We ran r2SCAN+rVV10 shifted to the HSE06 gap on cubic cesium calcium tin chloride Cs<sub>2</sub>CaSnCl<sub>6</sub> [Fm-3m] and found that its onset of direct absorption at 10 per μm is 4.68 eV, its direct absorption at 589 nm is 0.00 per μm and its efficiency of an ideal solar cell 0.5 μm thick by direct absorption is 0.0 %.

We ran RPBE on the (10-10) facet of trigonal NiAuIn<sub>2</sub> intermetallic [P-3m1] (remark: relaxed again to a volume 9% larger than its try's) and found that its adsorption energy of CO by RPBE is -0.84 eV, its adsorption energy of COOH by RPBE is -0.17 eV and its adsorption energy of CO less that of COOH by RPBE is -0.68 eV.

We ran r2SCAN on monoclinic NiIr<sub>2</sub>Zn intermetallic [Cm] and found that its states at Fermi level with spin-orbit coupling is 0.65 per eV per atom and its cohesive energy with spin-orbit coupling is 4.80 eV/atom.

We ran r2SCAN on tetragonal lanthanum manganese aluminum germanide LaMnAlGe<sub>2</sub> [I-4m2] and found that its field gradient Vzz (Ge) is 10.0 ×10²¹ V/m², its field gradient's asymmetry (Ge) is 0.87, its quadrupole coupling size (Ge) is 47.4 MHz and its highest NQR line (Ge) is 7.39 MHz.

We ran HSE06 on monoclinic samarium zirconium fluoride SmZrF<sub>7</sub> [P2<sub>1</sub>/c] (remark: 4f levels left out) and found that its calculated least direct gap is 8.63 eV.

When hexagonal thallium ytterbium selenide TlYbSe<sub>2</sub> [P6<sub>3</sub>/mmc] (lattice fixed to that of CsYbSe<sub>2</sub>) is calculated with HSE06, the mean electron effective mass is 0.94 electron masses.

When trigonal AsO<sub>6</sub>SiTl [P312] is calculated with r2SCAN+rVV10, the calculated band gap is 2.0 eV.

We ran r2SCAN+U on monoclinic strontium bismuth manganese oxide Sr<sub>3</sub>BiMnO<sub>6</sub> [P2<sub>1</sub>/c] and found that its bulk over shear modulus is 1.66, its longitudinal sound speed is 5.06 km/s, its transverse sound speed is 2.92 km/s, its mean sound speed is 3.24 km/s, its Debye temperature is 389 K and its minimum lattice thermal conductivity is 0.98 W/(m K).

When p-type conduction in tetragonal LiIrSn<sub>4</sub> intermetallic [I4/mcm] is calculated with r2SCAN + SOC (remark: The undoped crystal's own electrons and holes change the coefficient by 10 μV/K or more up to 10²¹ per cm³ at 300 K, up to 10²¹ at 600 K and up to 10²¹ at 900 K, and the second set's often at heavier doping and lower temperature too. Those values, of which some even have their sign reversed, hang on the overlap, and on giving electrons and holes the same relaxation time. HSE06 gives these bands no gap), the Seebeck coefficient at 600 K (doping 1e+18 per cm³) is -18 μV/K, the Seebeck coefficient at 600 K (doping 1e+19 per cm³) is -18 μV/K, the Seebeck coefficient at 600 K (doping 1e+20 per cm³) is -13 μV/K and the Seebeck coefficient at 600 K (doping 1e+21 per cm³) is 27 μV/K.

We ran r2SCAN+rVV10 on Ti<sub>3</sub>Se<sub>4</sub> (11-20) (P6<sub>3</sub>/m) grown on ScB<sub>2</sub> (11-20) (P6/mmm) and found that its work of separation is 1.77 J/m², its shortest distance across is 2.12 Å and its contact potential is 0.76 eV.

When orthorhombic molybdenum chromium boride Mo<sub>3</sub>CrB<sub>4</sub> [Imm2] is calculated with r2SCAN, the electrons per atom (filled shells, Mo 4d) is 5.1, the band centre from the Fermi level (filled shells, Mo 4d) is -3.76 eV, the electrons per atom (filled shells, Cr 3d) is 5.0, the band centre from the Fermi level (filled shells, Cr 3d) is -2.57 eV, the electrons per atom (filled shells, B 2p) is 2.5 and the band centre from the Fermi level (filled shells, B 2p) is -5.27 eV.

When trigonal silver copper fluoride Ag<sub>6</sub>Cu<sub>3</sub>F<sub>14</sub> [P3] is calculated with HSE06, the calculated gap of one spin is 3.76 eV.

We ran r2SCAN on InGaAl₃Sb₅ [R3m, rhombohedral] (+3% biaxial strain in the (0001) plane) and found that its energy relative to the unstrained cell is 18.65 meV/atom and its mean in-plane stress, positive in tension is 3.112 GPa.

When hexagonal neodymium gold germanide NdAuGe [P6<sub>3</sub>mc] is calculated with r2SCAN, the reflectance (450 nm) is 43 %, the reflectance (550 nm) is 53 %, the reflectance (633 nm) is 63 % and the reflectance (650 nm) is 64 %.

We ran r2SCAN + SOC on hexagonal Y<sub>2</sub>MnAl<sub>3</sub> intermetallic [P6<sub>3</sub>/mmc] and found that its magnetic anisotropy constant is -0.057 MJ/m³, its magnetic anisotropy energy is -0.043 meV per magnetic atom and its spin magnetisation is 0.35 T.

We ran r2SCAN on hexagonal O<sub>2</sub>Sc<sub>2</sub>Te [P6<sub>3</sub>/mmc] and found that its states at the Fermi level is 0.017 per eV per atom.

When trigonal CaMgO<sub>8</sub>S<sub>2</sub> [P-3m1] is calculated with r2SCAN, the hole mass (in the ab plane) is 1.9 m_e and the hole mass (along c) is 38 m_e.

When cubic TaMnRhGa intermetallic [F-43m] is calculated with r2SCAN, the shear modulus is 121 GPa, the Young's modulus is 311 GPa, the Poisson ratio is 0.28, the density is 12.2 g/cm³, the hydrostatic bulk modulus is 238 GPa and the universal anisotropy index is 0.06.

We ran PET-OMat-S (machine-learned potential) on tetragonal Pt<sub>6</sub>CdAl intermetallic [P4/mmm] and found that its elastic constant C44 is 76.91 GPa, its Poisson's ratio (Hill average) is 0.376, its longitudinal speed of sound in a polycrystal is 3.904 km/s, its transverse speed of sound in a polycrystal is 1.743 km/s and its elastic Debye temperature is 233.6 K.

When V<sub>Nb</sub> (q = 0) in cubic Nb<sub>3</sub>Rh intermetallic [Pm-3n] (niobium chemical potential at its upper limit) is calculated with r2SCAN, the unrelaxed formation energy is 3.25 eV and the change of net moment is 0.0 μB.

We ran r2SCAN+rVV10 on monoclinic C<sub>5</sub>H<sub>6</sub>O<sub>6</sub>U [P2<sub>1</sub>/c] and found that its electrons per atom (filled shells, C 2p) is 2.5, its band centre from the valence band top (filled shells, C 2p) is -3.74 eV, its electrons per atom (filled shells, O 2p) is 4.5 and its band centre from the valence band top (filled shells, O 2p) is -2.42 eV.

We ran r2SCAN on the orthorhombic Br<sub>2</sub>Ca<sub>2</sub>O(001) surface [Pnma] and found that its surface ionization energy is 6.4 eV.

We ran r2SCAN+rVV10 on orthorhombic lanthanum gallium antimonide La<sub>2</sub>GaSb [Cmcm] and found that its resistivity times mean free path along worst axis is 280 ×10⁻¹⁶ Ω m².

When tetragonal magnesium nickel rhodium nitride MgNiRh<sub>2</sub>N [P4/mmm] is calculated with r2SCAN, the magnetisation is 0.057 T and the spin polarisation at Fermi level is 16 %.